DFT results

Task: estimate the r²SCAN result for Sc$_3$CoIr$_2$ (Cmmm).
Answer: magnetic moment per formula unit 0.30 μB

Q: What does PBE give for ReMnAl$_2$Pb$_2$ (P-4m2) (remark: another spin order may be lower)?
A: The magnetic moment per formula unit is 2.78 μB.

Q: What does PBEsol give for CoAgPtNiAl4 (Pmmm)?
A: The magnetic moment per formula unit is 0.37 μB.

Task: estimate the r²SCAN result for NaAlSe2 (I4/mcm).
Answer: magnetic moment per formula unit 0.00 μB